DFT results

According to DFT-r2SCAN, Zr4AgZn5 (P4/mmm) has a density of states at the Fermi energy of 0.37 per eV per atom.

At the DFT-r2SCAN level, GaBa<sub>2</sub>Si (P2<sub>1</sub>/m) shows a density of states at the Fermi energy of 0.51 per eV per atom.

At the DFT-r2SCAN level, triiron nitride (C222<sub>1</sub>) shows a density of states at the Fermi energy of 0.44 per eV per atom.

At the DFT-r2SCAN level, Sc4Ni3Pt (R-3m) shows a density of states at the Fermi energy of 0.67 per eV per atom.

At the DFT-r2SCAN level, Zr6MnSi2 (P-62m) shows a density of states at the Fermi energy of 0.89 per eV per atom.

According to DFT-r2SCAN, AlCuNiCa (R3m) has a density of states at the Fermi energy of 0.52 per eV per atom.

At the DFT-r2SCAN level, AlNi<sub>2</sub>Y (R-3m) shows a density of states at the Fermi energy of 0.61 per eV per atom.

According to DFT-r2SCAN, GaCo<sub>4</sub>S<sub>8</sub> (F-43m) has a density of states at the Fermi energy of 0.77 per eV per atom.

According to r²SCAN+rVV10, La4SiAsS2 (P2/m) has a density of states at the Fermi energy of 0.27 per eV per atom.

At the DFT-r2SCAN level, Al<sub>12</sub>PdSc<sub>4</sub> (Im-3m) shows a density of states at the Fermi energy of 0.26 per eV per atom.

At the DFT-r2SCAN level, Rh<sub>3</sub>HfSc<sub>2</sub>Si<sub>3</sub> (Amm2) shows a density of states at the Fermi energy of 0.47 per eV per atom.

At the DFT-r2SCAN level, InPd<sub>9</sub>Y<sub>2</sub> (P4/mmm) shows a density of states at the Fermi energy of 0.43 per eV per atom.

According to r²SCAN+rVV10, Tl2SnTeSe (P21/m) has a density of states at the Fermi energy of 0.043 per eV per atom.

At the DFT-r2SCAN level, Zn<sub>2</sub>Sc (Imma) shows a density of states at the Fermi energy of 0.49 per eV per atom.

According to DFT-r2SCAN, MgSc<sub>3</sub>N (P2<sub>1</sub>/m) has a density of states at the Fermi energy of 0.59 per eV per atom.

According to DFT-r2SCAN, Zr2NbSn (P4/mmm) has a density of states at the Fermi energy of 0.73 per eV per atom.

At the DFT-r2SCAN level, In<sub>4</sub>NiCoSc<sub>2</sub> (Amm2) shows a density of states at the Fermi energy of 0.63 per eV per atom.

According to r²SCAN+rVV10, MnCoTe<sub>2</sub> (P-4m2) has a density of states at the Fermi energy of 0.34 per eV per atom.

At the DFT-r2SCAN level, In<sub>2</sub>AuNi (Imm2) shows a density of states at the Fermi energy of 0.42 per eV per atom.

At the DFT-r2SCAN level, GdTiGe (P4/nmm) shows a density of states at the Fermi energy of 0.34 per eV per atom.

According to DFT-r2SCAN, La3MgPt2AuIn2 (Amm2) has a density of states at the Fermi energy of 0.72 per eV per atom.

According to r²SCAN+rVV10, W<sub>2</sub>NbSe<sub>2</sub>S<sub>4</sub> (R3m) has a density of states at the Fermi energy of 0.056 per eV per atom.

At the DFT-r2SCAN level, Sr2Au3Ga4Sb (P-4m2) shows a density of states at the Fermi energy of 0.31 per eV per atom.

According to DFT-r2SCAN, V6FeRu5 (Immm) has a density of states at the Fermi energy of 0.98 per eV per atom.

According to DFT-r2SCAN, Sn<sub>3</sub>PdCa<sub>3</sub>Ge<sub>2</sub> (P-62m) has a density of states at the Fermi energy of 0.35 per eV per atom.

At the DFT-r2SCAN level, Zn<sub>3</sub>Au<sub>4</sub>Mg (P4/mmm) shows a density of states at the Fermi energy of 0.24 per eV per atom.

At the DFT-r2SCAN level, Al<sub>2</sub>AgV (P4/mmm) shows a density of states at the Fermi energy of 0.29 per eV per atom.

At the DFT-r2SCAN level, Ru<sub>7</sub>U<sub>4</sub>As<sub>6</sub> (Im-3m) shows a density of states at the Fermi energy of 0.45 per eV per atom.

According to DFT-r2SCAN, Zr4GeSi3 (Pm) has a density of states at the Fermi energy of 0.21 per eV per atom.

According to DFT-r2SCAN, Laves phase Fe<sub>3</sub>U<sub>2</sub>Ge has a density of states at the Fermi energy of 1.07 per eV per atom.

At the DFT-r2SCAN level, Ga8CoHo2 (P4/mmm) shows a density of states at the Fermi energy of 0.32 per eV per atom.

At the DFT-r2SCAN level, MoTa<sub>7</sub> (C2/m) shows a density of states at the Fermi energy of 1.01 per eV per atom.